According to LDA, cubic AuInPd (space group F-43m, no. 216) (remark: doubtful: it includes the strain energy of another functional's geometry) has an energy of mixing from AuIn2 and AuPd2 in the Fm-3m structure of -226.1 meV/atom.